C13H13AgN2O2S in P-1 by r²SCAN+rVV10 => unit-cell volume 636.8 Å³, number of formula units Z 2, volume per atom 9.950 Å³
Br6 Re1 Ru1 in P-31m by r²SCAN+rVV10 => unit-cell volume (8 atoms) 218.0 Å³